Calculated properties

1. monoclinic Gd2Sc2BI5 [C2/m, #12]: r2SCAN+rVV10 exfoliation energy per unit area 18.4 meV/Å², exfoliation energy 63 meV per atom, IE (monolayer) 3.62 eV